First-principles data

Sr2Mn2SbAs3 (Pmn21) by r2SCAN+rVV10 => unit cell volume (16 atoms) 386.1 Å³, volume per atom 24.13 Å³
Cd2SnCl8 (I-42m) by r2SCAN+rVV10 => unit cell volume 642.6 Å³, number of formula units Z 2